formula  space group  case  method  result
tetragonal ZrSiS (001) on tetragonal Ta2Ni (110)  -  -  r²SCAN+rVV10  ideal work of separation (W_sep) 2.88 J/m2; shortest distance across the interface 2.44 Å; work function difference (film minus the substrate) 0.86 eV
Ag2GaGeSe4  I-4  -  r²SCAN+rVV10  magnitude of e²qQ/h at the Ge site 2.13 MHz; highest Ge NQR frequency 0.354 MHz; electric field gradient Vzz at Se -19.3 ×10²¹ V/m²; EFG asymmetry parameter η at the Se site 0.88
O2Ti(B)  C2/m  vacant Ti site (VTi), site 4i at 0.19 0 0.78  r²SCAN with HSE06 band edges  E(1-/2-) - E_VBM 2.10 eV; E_CBM - E(1-/2-) 2.28 eV; E(2-/4-) - E_VBM 2.18 eV; E_CBM - E(2-/4-) 2.20 eV
Ca2CoSi2O7  P-421m  -  r²SCAN+U  Si–O nearest-neighbor distance 1.60 Å; Co–O nearest-neighbor distance 1.95 Å; Ca–O nearest-neighbor distance 2.39 Å
Pb2SnO4  P42/mbc  -  r²SCAN  average atomic basin volume of lead from Bader analysis 26.9 Å3; average atomic basin volume of tin from Bader analysis 10.2 Å3; average atomic basin volume of oxygen from Bader analysis 14.8 Å3
Hf2Ni4Sb4Ti  I-42m  -  r²SCAN shifted to the HSE06 gap  calculated offset of the absorption onset above the band gap 0.60 eV; photon energy at which the direct absorption coefficient reaches 10 μm⁻¹ 1.63 eV; absorption coefficient at 589 nm from direct transitions 58 per μm; ideal solar conversion efficiency of a 0.5 micron thick PV cell without phonon-assisted absorption 15.5 %
AsBaBiZn  I4/mmm  -  r²SCAN+rVV10  B0 47 GPa
Ga8Ni3Y3  C2/m  -  r²SCAN  plasma frequency ωp 3.22 eV; r.m.s. Fermi speed 4.22 ×10⁵ m/s; figure of merit ρ0λ 21.6 ×10⁻¹⁶ Ω m²; ωp,min 2.41 eV; maximum Drude plasma frequency 4.23 eV; ρλ along the most favorable axis 12.9 ×10⁻¹⁶ Ω m²